Simulation summary

BLYP+U gives SnCe2O6 (space group P-3m1, #164) a volume of the conventional unit cell (9 atoms) of 122.3 Å³.
r2SCAN+U predicts that Ti3MgO4 (space group P-31m, #162) has a volume of the conventional unit cell of 171.7 Å³ and a number of atoms in the cell of 16.
DFT (PBEsol) gives Heusler LiAg2In (space group Fm-3m) a volume of the conventional unit cell of 275.4 Å³, a number of atoms in the cell of 16 and a volume per atom of 17.21 Å³.
DFT (r2SCAN) gives PtY2Se (space group Cmcm, #63) a volume of the conventional unit cell of 373.8 Å³, a number of atoms in the cell of 16 and a volume per atom of 23.36 Å³.
r2SCAN+D3(BJ)-ATM gives CdMgH2O2F2 (space group Pm, #6) a volume of the conventional unit cell of 79.96 Å³ and a number of formula units Z of 1.
DFT (PBEsol) gives GaIn2P3 (space group I-4m2, #119) a volume of the conventional unit cell (12 atoms) of 282.5 Å³.
r2SCAN+D3(BJ) gives WVNbS8 (space group Cm, #8) a volume of the conventional unit cell of 595.1 Å³ and a number of atoms in the cell of 22.
DFT (PBEsol) gives HgCaO2 (space group P6_3/mmc, #194) a volume of the conventional unit cell of 135.9 Å³, a number of formula units Z of 2 and a volume per atom of 16.99 Å³.
PET-OMAD-S (machine-learned potential) gives CsGaP (space group Immm) a volume of the conventional unit cell (12 atoms) of 378.4 Å³.
PET-OMat-S (machine-learned potential) predicts that In2Ni3Pd (space group P-6m2, #187) has a volume of the conventional unit cell (Z = 1) of 99.41 Å³ and a volume per atom of 16.57 Å³.
DFT (PBEsol) predicts that SnAlCo4Zr4 (space group C2/m, #12) has a volume of the conventional unit cell of 321.7 Å³ and a number of formula units Z of 2.
TM gives NbTaN2 (space group Pmm2, #25) a volume of the conventional unit cell of 43.21 Å³, a number of atoms in the cell of 4 and a volume per atom of 10.80 Å³.
DFT (r2SCAN) predicts that Zn2Ba3P4 (space group C2/m, #12) has a volume of the conventional unit cell (Z = 2) of 466.7 Å³.
r2SCANh gives Ta12Y4O35S (space group Pm, #6) a volume of the conventional unit cell (52 atoms) of 647.4 Å³.
r2SCAN+rVV10 predicts that Y4Ca5Te11 (space group R-3m, #166) has a volume of the conventional unit cell (hexagonal axes, 60 atoms) of 1997 Å³ and a volume per atom of 33.28 Å³.
DFT (r2SCAN) gives RbCuUS3 (space group Cmcm) a volume of the conventional unit cell of 606.5 Å³, a number of atoms in the cell of 24 and a volume per atom of 25.27 Å³.
PET-OMat-S (machine-learned potential) gives Ni2RbCsCl6 (space group P-6m2, #187) a volume of the conventional unit cell of 268.0 Å³ and a number of atoms in the cell of 10.
SCAN+rVV10 gives BeS (space group P-3m1, #164) a volume of the conventional unit cell (4 atoms) of 62.99 Å³.
MACE-MPA-0 (machine-learned potential) gives Zr2N (space group P4_2/mnm, #136) a volume of the conventional unit cell (Z = 2) of 97.52 Å³ and a volume per atom of 16.25 Å³.
r2SCAN+U gives GaMn2Sr3O9 (space group P-3m1, #164) a volume of the conventional unit cell (Z = 1) of 169.3 Å³.
PET-OMAD-S (machine-learned potential) gives CdSbSe2I (space group C2/m) a volume of the conventional unit cell (20 atoms) of 558.3 Å³.
HSE12s predicts that CaSrSi (space group F-43m) has a volume of the conventional unit cell (12 atoms) of 407.7 Å³ and a volume per atom of 33.97 Å³.
AM05 gives ZrLa3O (space group Pm-3m, #221) a volume of the conventional unit cell of 125.6 Å³ and a number of formula units Z of 1.
DFT (PBE) predicts that ZnHgSeTe (space group P3m1) has a volume of the conventional unit cell of 120.3 Å³ and a number of atoms in the cell of 4.
DFT (PBE) predicts that zinc-blende GaN (space group F-43m, #216) has a volume of the conventional unit cell (Z = 4) of 97.28 Å³.
r2SCAN+rVV10 predicts that SnBeNa2S4 (space group I-4, #82) has a volume of the conventional unit cell of 352.5 Å³ and a number of atoms in the cell of 16.
r2SCAN+U predicts that FeSbO3 (space group Pnma, #62) has a volume of the conventional unit cell (Z = 4) of 235.6 Å³.
DFT (r2SCAN) predicts that Ti5InC4 (space group R3m) has a volume of the conventional unit cell (hexagonal axes) of 363.0 Å³ and a number of formula units Z of 3.
HISS predicts that Ir5Al4Ge (space group P4/mmm) has a volume of the conventional unit cell (Z = 1) of 133.9 Å³.
LAK gives Ni3S2 (space group R32, #155) a volume of the conventional unit cell (hexagonal axes, 15 atoms) of 209.6 Å³.
DFT (PBE) predicts that InBiS2 (space group P-6m2) has a volume of the conventional unit cell (Z = 1) of 122.0 Å³ and a volume per atom of 30.50 Å³.
DFT (PBEsol) gives half-Heusler PdMnSb a volume of the conventional unit cell (12 atoms) of 229.5 Å³.